We ran r2SCAN+rVV10 on C₂₆H₂₂N₄O₁₀Zn₂ (space group P1̄) and found that its E_exf (unrelaxed layer) is 25.4 meV Å⁻², its repeat distance per layer in the bulk is 4.68 Å and its minimum interatomic separation between neighbouring layers is 2.07 Å.